Calculated properties

Calculations on Zn2In2O5 (R3m) with r2SCAN yield a volume of 12.9 Å³ per atom.